First-principles data

Electron transport in lithium metatantalate in No. 63 was studied in r2SCAN + SOC, where its Seebeck coefficient at 900 K (doping 1e+18 per cm³) equals -653 μV/K, its Seebeck coefficient at 900 K (doping 1e+19 per cm³) equals -455 μV/K, its Seebeck coefficient at 900 K (doping 1e+20 per cm³) equals -264 μV/K and its Seebeck coefficient at 900 K (doping 1e+21 per cm³) equals -106 μV/K.